Computed values

IrBaSb (space group P213, #198)
functional: r2SCAN+rVV10
Ba 5d contribution to N(E_F) in states per eV per Ba atom: 0.16
Ir 5d contribution to N(E_F) in states per eV per Ir atom: 0.25
Sb 5s contribution to N(E_F) in states per eV per Sb atom: 0.011
Sb 5p contribution to N(E_F) in states per eV per Sb atom: 0.20

Ga3Ni2Ca3 (space group C2/m, #12), (010)-oriented surface, slab thickness = 10.2 Å
functional: GGA-PBEsol
surface energy per unit area: 1.28 J m⁻²

ordered HgSe0.2Te0.8 (space group Cm, #8), (010)-oriented surface, slab thickness = 4.6 Å
functional: HSE
VBM depth below vacuum: 5.50 eV

CoYbCsS3 (space group Cmcm, #63)
functional: r2SCAN+rVV10
avg. Bader vol. (Cs): 36.1 Å^3
avg. Bader vol. (Yb): 14.1 Å^3
avg. Bader vol. (Co): 12.5 Å^3
avg. Bader vol. (S): 30.6 Å^3

Co3Fe (space group C2/m, #12)
functional: r²SCAN
magnetic moment per atom: 2.15 μB per atom

y-Y2Si2O7, conduction electrons
functional: HSE06+SOC
thermoelectric power at 300 K and a carrier density of 1e+18 cm⁻³: -431 uV/K
thermoelectric power at 300 K and a carrier density of 1e+19 cm⁻³: -238 uV/K
thermoelectric power at 300 K and a carrier density of 1e+20 cm⁻³: -84 uV/K
thermoelectric power at 300 K and a carrier density of 1e+21 cm⁻³: -24 uV/K

V2SiO4 (space group Pnma, #62)
functional: r2SCAN+U
√⟨u_a²⟩ of V at 298 K: 0.067 angstrom
rms vibrational amplitude of V in the b direction at 298 K: 0.066 angstrom
rms displacement of V along c at 298 K: 0.063 angstrom
√⟨u_a²⟩ of Si at 298 K: 0.064 angstrom
rms vibrational amplitude of Si in the b direction at 298 K: 0.063 angstrom
rms displacement of Si along c at 298 K: 0.055 angstrom

In4NP2As (space group I-42m, #121)
functional: optPBE-vdW
remark: doubtful: it includes the strain energy of another functional's geometry
E_rel (reference: Pmm2 ordering, 29% unlike pairs): -22.81 meV per atom